When Rb2CdCl2F2 (I4/mmm) is calculated with r2SCAN+rVV10, the mean on-site interatomic force constant (IFC) for Rb is 41 N/m, the mean on-site interatomic force constant (IFC) for Cd is 140 N/m, the mean on-site interatomic force constant (IFC) for Cl is 55 N/m and the mean on-site interatomic force constant (IFC) for F is 60 N/m.
When Ba2Mg16In (R3m) is calculated with r2SCAN, the average volume per atom is 26.4 Å³/atom.
When Ba5As2PO (Cmc21) is calculated with r2SCAN+rVV10 shifted to the HSE06 gap, the computed E_onset − Eg is 0.15 eV, the energy at which direct absorption first reaches 10 per micrometre is 1.00 eV, the optical absorption coefficient for vertical transitions at a wavelength of 589 nm is 12 per μm and the η_max of an ideal 0.5 μm thick solar cell (direct transitions only) is 19.8 %.
We ran r2SCAN+rVV10 with HSE06 band edges on a Cl dopant on an O site in BiCuO2 (P21/m) (Wyckoff site 2e at 0.8, 0.25, 0.92, growth conditions giving the lowest defect formation energy) and found that its E_f(q = +1, EF = E_VBM) is 0.84 eV, its E_f(q = 0, EF = E_VBM) is 2.66 eV and its E_f(q = -1, EF = E_VBM) is 3.84 eV.
We ran PBEsol on SnTaNbO6 (Cm) (ε_biax = +1% in the (001) plane, all other strains zero) and found that its energy relative to the unstrained structure is 2.319 meV/atom and its average of the two in-plane principal stresses (tension taken as positive) is 2.527 GPa.
When BaMg5Ga3 (Cmcm) is calculated with r2SCAN, the ε2^inter(3 eV) is 11 and the ε2^inter(5 eV) is 3.0.
We ran r2SCAN on Ba3Fe2O5Te (P4/mmm) and found that its electric field gradient Vzz at Fe is 3.75 ×10²¹ V/m², its ηQ(Fe) is 0.00, its electric field gradient Vzz at Te is 19.7 ×10²¹ V/m² and its ηQ(Te) is 0.00.
We ran MACE-MPA-0 (machine-learned potential) on a neutral N monovacancy (site 2 of 2) in Ga3N2P (R3) (supercell size: 24 atoms, reference: pure elements) and found that its energy of formation is 1.38 eV.
When Ag2TeS3 (Cc) (carriers: holes) is calculated with HSE06 with spin-orbit coupling where it matters, averaged at 300 K, over all directions, the avg. mh* at the HSE06 level is 1.17 m0.
We ran r2SCAN on 99Ru Mössbauer spectroscopy of Ca2Ru2Si2B (C2/m) and found that its isomeric shift of ruthenium referred to Ru metal is -0.11 mm/s, its ruthenium nuclear quadrupole coupling e²Qq is 0.45 mm/s, its electric field gradient Vzz at Ru is 5.79 ×10²¹ V/m² and its ηQ(Ru) is 0.38.
When La4O4S3 (Amm2) is calculated with r2SCAN (remark: signs depend on the cell's orientation), the electronic contribution to the Pockels coefficient r13 is 0.71 pm/V, the electronic contribution to the Pockels coefficient r33 is 0.46 pm/V, the electronic contribution to the Pockels coefficient r51 is 0.98 pm/V, the electronic contribution to the Pockels coefficient r23 is -0.06 pm/V and the electronic contribution to the Pockels coefficient r42 is -0.06 pm/V.
When LiAgTe (F-43m) is calculated with MACE-MPA-0 (machine-learned potential), the ΔHf is -0.56 eV/atom.